compound  space group  method  result
tetragonal GeHLaMg  P4/nmm  r2SCAN  lanthanum 5d occupation number per atom 2.0; La 5d-band center vs. EF (occupied states) -3.31 eV; lanthanum 4f occupation number per atom 0.2; La 4f-band center vs. EF (occupied states) -2.20 eV; germanium 4s occupation number per atom 1.5; Ge 4s-band center vs. EF (occupied states) -8.71 eV
HfZrPd2Cu2In2  P-4m2  r2SCAN  copper 3d occupation number per atom 9.7; Cu 3d-band center vs. EF (occupied states) -3.26 eV; indium 5s occupation number per atom 1.1; In 5s-band center vs. EF (occupied states) -6.52 eV; indium 5p occupation number per atom 2.6; In 5p-band center vs. EF (occupied states) -3.05 eV
orthorhombic MgRbTe3Y  Cmcm  r²SCAN+rVV10  rubidium 4p occupation number per atom 6.0; mean energy of the filled rubidium 4p states measured from the valence band edge -10.96 eV; yttrium 4d occupation number per atom 1.8; tellurium 5s occupation number per atom 1.8; mean energy of the filled tellurium 5s states measured from the valence band edge -10.09 eV; tellurium 5p occupation number per atom 5.0
hexagonal CsS2Yb  P63/mmc  r²SCAN+rVV10  cesium 5p occupation number per atom 5.9; Cs 5p-band center vs. EF (occupied states) -8.28 eV; ytterbium 5d occupation number per atom 1.9; ytterbium 4f occupation number per atom 13.2; Yb 4f-band center vs. EF (occupied states) -1.72 eV; sulfur 3p occupation number per atom 4.9